First-principles data

Within PBEsol, Cu incorporated on the Mg sublattice (CuMg) (site 1 of 4) in rhombohedral LaMg8Ca3 (space group No. 160) (1 in 32) is found to have a density of states within about 0.4 eV of the Fermi level of 0.748 states/eV per atom.
Within r2SCAN, orthorhombic RuPuB4 (space group No. 65) (remark: not the ground state) is found to have a density of states within about 0.4 eV of the Fermi level of 0.408 states/eV per atom, a spin polarisation near the Fermi level of 49.53 % and a largest spin moment on one atom of 4.681 μB.
Ru incorporated on the Fe sublattice (RuFe) (site 1 of 4) in tetragonal PdPt6Fe7 (space group No. 123) (14.3% Ru) was studied in LDA, where its density of states within about 0.4 eV of the Fermi level equals 0.944 states/eV per atom, its spin polarisation near the Fermi level equals -25.88 %, its net spin moment of the cell equals 18.79 μB and its largest spin moment on one atom equals 2.878 μB.
Neutral interstitial Ba (Ba_i) in rhombohedral Ti4BaS8 (space group No. 166) (26-atom cell) was studied in PBEsol, where its density of states within about 0.4 eV of the Fermi level equals 0.530 states/eV per atom.
orthorhombic Ir3Ru2NiBa3As6 (space group No. 22) (-1.2% biaxial strain in the (100) plane) was studied in SOGGA, where its density of states within about 0.4 eV of the Fermi level equals 0.571 states/eV per atom.
Within PBEsol, monoclinic Ir2SiGe3 (space group No. 6) is found to have a density of states within about 0.4 eV of the Fermi level of 0.386 states/eV per atom, a shear modulus (Hill average) of 75.01 GPa, a Young's modulus (Hill average) of 194.5 GPa, a highest zone-centre vibration of the computed cell of 415.7 cm⁻¹, an energy of mixing from IrGe2 and IrSi2 in the Pnnm structure of -3.316 meV/atom and a Poisson's ratio (Hill average) of 0.296.
tetragonal IrSrBN (space group No. 129) was studied in vdW-DF-C09, where its density of states within about 0.4 eV of the Fermi level equals 0.431 states/eV per atom.
rhombohedral La8As3PSe4 (space group No. 166) was studied in HSEsol, where its density of states within about 0.4 eV of the Fermi level equals 0.343 states/eV per atom.
V2NbMoTe8 (space group Pmm2) was studied in rVV10, where its density of states within about 0.4 eV of the Fermi level equals 0.582 states/eV per atom, its spin polarisation near the Fermi level equals -4.36 % and its largest spin moment on one atom equals 1.037 μB.
A neutral Te vacancy (site 2 of 2) in Y8GaSb3Te4 (space group R-3m) (32-atom cell) was studied in PBEsol, where its density of states within about 0.4 eV of the Fermi level equals 0.383 states/eV per atom.
Within MS1, ZnRuPt3 (space group P2/m) (1 + 1 superlattice) is found to have a density of states within about 0.4 eV of the Fermi level of 0.996 states/eV per atom.
GeCr2VSeS5 (space group P1) was studied in r2SCAN, where its density of states within about 0.4 eV of the Fermi level equals 0.294 states/eV per atom, its spin polarisation near the Fermi level equals 37.49 % and its largest spin moment on one atom equals 2.984 μB.
Within r²SCAN+D3(BJ)-ATM, a neutral Se vacancy (site 5 of 5) in Hf3Sn2Se5Te5 (space group P1) (30-atom cell) is found to have a density of states within about 0.4 eV of the Fermi level of 0.299 states/eV per atom.
Within PBEsol, cubic ReU3O12 (space group No. 229) (+1.5% biaxial strain in the (110) plane) (remark: doubtful) is found to have a density of states within about 0.4 eV of the Fermi level of 0.938 states/eV per atom and a spin polarisation near the Fermi level of 12.98 %.
rhombohedral W4SO7 (space group No. 146) was studied in revTPSS, where its density of states within about 0.4 eV of the Fermi level equals 0.476 states/eV per atom.
Within PBEsol, a neutral vacancy on the W sublattice (VW) (10-fold site) in orthorhombic W2B3 (space group No. 44) (25-atom cell) is found to have a density of states within about 0.4 eV of the Fermi level of 0.239 states/eV per atom.
A neutral vacancy on the Cu sublattice (VCu) in tetragonal GaCuHf4 (space group No. 124) (24-atom cell) was studied in HSE12s, where its density of states within about 0.4 eV of the Fermi level equals 0.818 states/eV per atom.
monoclinic PdIrCoY4 (space group No. 10) was studied in LDA, where its density of states within about 0.4 eV of the Fermi level equals 0.606 states/eV per atom.
tetragonal SnAu2Ag2Sb (space group No. 99) was studied in LDA, where its density of states within about 0.4 eV of the Fermi level equals 0.329 states/eV per atom.
Hf incorporated on the Zr sublattice (HfZr) (15-fold site) in orthorhombic IrZr3N (space group No. 63) (1 in 18) was studied in r2SCAN, where its density of states within about 0.4 eV of the Fermi level equals 0.536 states/eV per atom.
cubic Pd3CdO4 (space group No. 223) was studied in PBEsol, where its density of states within about 0.4 eV of the Fermi level equals 0.201 states/eV per atom.
Within HSE06, monoclinic W5Sc (space group No. 10) is found to have a density of states within about 0.4 eV of the Fermi level of 0.554 states/eV per atom.
W incorporated on the Mo sublattice (W_Mo) in rhombohedral Al3Mo2V2 (space group No. 166) (1 in 8) was studied in r2SCAN, where its density of states within about 0.4 eV of the Fermi level equals 0.584 states/eV per atom.
Mo3ZrSe8 (space group P-3m1) was studied in rVV10, where its density of states within about 0.4 eV of the Fermi level equals 0.646 states/eV per atom.